Within r²SCAN + spin-orbit coupling, electron carriers in Cu₂GeHgS₃Se in Cm (remark: The undoped crystal's own electrons and holes change the coefficient by 10 μV/K or more up to 10¹⁸ per cm³ at 600 K and up to 10¹⁹ at 900 K, and the second set's often at heavier doping and lower temperature too. Those values hang on the gap, and on giving electrons and holes the same relaxation time. r2SCAN usually makes a gap too narrow. HSE06 gives these bands a gap of 0.95 eV) is found to have a maximum PF/τ at 300 K with a Seebeck coefficient of at least 100 μV/K in magnitude of 0.97 ×10¹⁰ W/(m K² s) and a maximum PF/τ at 600 K with a Seebeck coefficient of at least 100 μV/K in magnitude of 3.1 ×10¹⁰ W/(m K² s). Within r2SCAN, Al₂MnRu₃ in Cmmm is found to have a stiffness coefficient c44 of 144 GPa, a stiffness coefficient c55 of 143 GPa and a stiffness coefficient c66 of 99.9 GPa.